NiFe (Pm3̄m, #221) by MEAM (force field) → volume of the conventional unit cell (2 atoms) 23.23 Å³, volume per atom 11.62 Å³
Sr₂RuNbO₆ (I4/m, #87) by r2SCAN meta-GGA → cell volume V 251.2 Å³, number of atoms in the cell 20
B3AlSb4 (Pm) by r²SCAN+D3(BJ) → cell volume 164.1 Å³, number of atoms in the cell 8
Sr₂PdIn₇ (P4̄m2, #115) by r2SCAN meta-GGA → volume of the conventional unit cell 273.7 Å³, number of formula units Z 1, volume per atom 27.37 Å³
Ni3Cd2Si3P6 (I-43m) by DFT (PBE) → volume of the conventional unit cell 938.0 Å³, number of formula units Z 4
CsLiTa₂O₆ (Pmm2, #25) by DFT (PBEsol) → cell volume V 132.5 Å³, number of formula units Z 1, volume per atom 13.25 Å³
Sb2OSSe (C2/m) by MACE-MPA-0+D3(BJ) (machine-learned potential) → volume of the conventional unit cell 448.6 Å³, number of formula units Z 4
W₃NbS₈ (P6̄m2, #187) by GFN1-xTB (tight binding) → unit cell volume (Z = 1) 203.2 Å³, volume per atom 16.94 Å³
Fe₂Pd₃Cu (P4/mmm, #123) by DFT (PBEsol) → unit cell volume (6 atoms) 78.90 Å³
BaSrHf2O6 (R3) by HSE06 hybrid DFT → cell volume V (hexagonal axes, 30 atoms) 463.6 Å³
Cd₂SnS₃ (Immm, #71) by AM05 → unit-cell volume 255.7 Å³, number of atoms in the cell 12
InGa5SbAs5 (P3m1) by PET-OMAD-S (machine-learned potential) → cell volume 294.9 Å³, number of atoms in the cell 12
Zn₃CdHg₂O₆ (Cm, #8) by DFT (PBEsol) → unit cell volume 306.4 Å³, number of formula units Z 2
Cs₃NaPb₂F₉ (P3̄m1, #164) by r2SCAN meta-GGA → cell volume V 300.3 Å³, number of formula units Z 1
BaSrTi₂O₆ (BST 50/50) (R3m, #160) by r2SCAN meta-GGA → unit cell volume (hexagonal axes, 30 atoms) 374.7 Å³, volume per atom 12.49 Å³
I (elemental iodine) (I4/mmm, #139) by HSE06+D3(BJ) → cell volume V (2 atoms) 69.39 Å³